Computed values

Calculations on TiV5Pt2 in P-4m2 with r2SCAN yield an electric field gradient V$_{zz}$ at Ti of 2.98 ×10²¹ V/m², an EFG asymmetry (Ti) of 0.00, a size of the Ti NMR quadrupolar coupling C$_{Q}$ of 17.8 MHz and a highest-frequency Ti NQR line of 3.82 MHz.
Calculations on Sc$_{12}$Co$_{6}$Ag in Im$\bar{3}$, No. 204 with r2SCAN yield a shortest Co–Co bond length of 2.14 Å, a nearest-neighbour bond length d(Sc–Co) of 2.46 Å and a nearest-neighbour bond length d(Sc–Ag) of 3.18 Å.
Calculations on Nb$_{3}$In in Cmcm, No. 63 with r2SCAN yield a product of resistivity and electron mean free path along the least favourable axis of 23.4 ×10⁻¹⁶ Ω m².
With r2SCAN, we obtain for WNb2S2Se2Te2 in P3m1 (remark: doubtful: it includes the strain energy of another functional's geometry) an enthalpy of formation of -0.70 eV per atom.